DFT results

* Cu3S2 (Cm): DFT (r2SCAN) theoretical band gap 0.00 eV